Simulation summary

crystal  symmetry  method  remark  onset of direct absorption at 1 per μm [eV]  calculated onset above band gap [eV]  onset of direct absorption at 10 per μm [eV]  direct absorption at 589 nm [per μm]  efficiency of an ideal solar cell 0.5 μm thick by direct absorption [%]
orthorhombic Fr3BrF2  Immm, no. 71  r2SCAN+rVV10 shifted to the HSE06 gap  -  5.29  0.12  6.59  0.00  0.0
orthorhombic La2WO6  Pbca, no. 61  r2SCAN shifted to the HSE06 gap  -  4.57  0.18  5.11  0.00  0.0
C28H36N2  P-1  r2SCAN+rVV10 shifted to the HSE06 gap  -  5.26  0.03  5.26  0.00  0.0
YSbO3  R3m  r2SCAN shifted to the HSE06 gap  -  4.90  0.13  4.98  0.00  0.0
triclinic C5H11Cl3GaN  P-1, no. 2  r2SCAN+rVV10 shifted to the HSE06 gap  -  6.87  0.20  7.05  0.00  0.0
rhombohedral Li2TlYBr6  R3, no. 146  r2SCAN shifted to the HSE06 gap with spin–orbit coupling  -  4.43  0.05  4.59  0.00  0.0
hexagonal CsAs4O6I  P6/mmm, no. 191  r2SCAN+rVV10 shifted to the HSE06 gap  -  4.28  0.67  4.37  0.00  0.0
tetragonal RaPaO2N  P4/mmm, no. 123  r2SCAN shifted to the HSE06 gap  -  3.99  0.66  4.57  0.00  0.1
orthorhombic BaTm2NiO5  Immm, no. 71  r2SCAN+U shifted to the HSE06 gap  4f levels left out  4.63  0.94  5.07  0.00  0.0
monoclinic ZnGeN2 (zinc germanium nitride)  P21/c, no. 14  r2SCAN shifted to the HSE06 gap  -  3.08  0.05  4.18  0.00  3.7
rhombohedral Cs6BaBr8  R-3, no. 148  r2SCAN+rVV10 shifted to the HSE06 gap  -  5.44  0.07  6.09  0.00  0.0
triclinic C12H21ClO3Sn2  P-1, no. 2  r2SCAN+rVV10 shifted to the HSE06 gap  -  5.68  0.33  5.93  0.00  0.0
monoclinic SrPt(PO4)2  C2/m, no. 12  r2SCAN shifted to the HSE06 gap  -  3.94  0.51  4.86  0.00  0.1
monoclinic K2MnF5·H2O  P21/m, no. 11  r2SCAN+U shifted to the HSE06 gap  -  5.73  1.72  6.93  0.00  0.0
triclinic NaCm(SeO4)2  P-1, no. 2  r2SCAN shifted to the HSE06 gap  -  6.08  0.58  6.78  0.00  0.0
monoclinic Ba2Sr(BO3)2  C2/m, no. 12  r2SCAN shifted to the HSE06 gap  -  6.26  0.93  7.05  0.00  0.0
trigonal RbTmSnBr6  P312, no. 149  r2SCAN+rVV10 shifted to the HSE06 gap  4f levels left out  4.26  0.00  4.37  0.00  0.0
monoclinic SiO2 (silica)  C2/m, no. 12  r2SCAN shifted to the HSE06 gap  -  9.09  1.79  9.48  0.00  0.0
PbInAlCl6  P312  r2SCAN shifted to the HSE06 gap with spin–orbit coupling  -  3.61  0.20  3.79  0.00  0.9
C16H11BrCl2O2  P-1  r2SCAN+rVV10 shifted to the HSE06 gap  -  3.03  0.06  3.19  0.00  4.2
tetragonal Cs2KMg2H7  I4/mmm, no. 139  r2SCAN shifted to the HSE06 gap  -  4.27  0.05  5.07  0.00  0.0
monoclinic TlFeF4  C2/c, no. 15  r2SCAN+U shifted to the HSE06 gap  -  3.84  0.20  3.98  0.00  0.3
monoclinic Ag3HfF7  Cm, no. 8  r2SCAN shifted to the HSE06 gap  -  3.88  0.38  4.73  0.00  0.4
trigonal Sr2SeAt2  P-3m1, no. 164  r2SCAN+rVV10 shifted to the HSE06 gap  -  3.74  0.33  3.98  0.00  0.4
tetragonal Ba(PF6)2 (barium hexafluorophosphate)  P-4m2, no. 115  r2SCAN+rVV10 shifted to the HSE06 gap  -  10.96  0.86  11.31  0.00  0.0
Rb3ScS3  C2/m  r2SCAN+rVV10 shifted to the HSE06 gap  -  4.06  0.45  4.59  0.00  0.1
tetragonal CeTa4O12  I4/mmm, no. 139  r2SCAN shifted to the HSE06 gap  -  2.92  0.27  3.10  0.00  5.2
trigonal KCaYBr6  P-31c, no. 163  r2SCAN+rVV10 shifted to the HSE06 gap  -  5.73  0.07  5.82  0.00  0.0
triclinic BaZr(IO3)6  P-1, no. 2  r2SCAN shifted to the HSE06 gap  -  4.88  0.12  5.03  0.00  0.0
monoclinic Ag2Cu(SeO3)2  C2/m, no. 12  r2SCAN+rVV10 shifted to the HSE06 gap  -  2.83  0.01  3.26  0.00  5.7
C16H10AgClN2O4  Pc  r2SCAN+rVV10 shifted to the HSE06 gap  -  3.07  0.20  3.20  0.00  4.1
triclinic CsNa3U4Mo2O20  P-1, no. 2  r2SCAN shifted to the HSE06 gap with spin–orbit coupling  -  3.29  0.06  3.80  0.00  2.1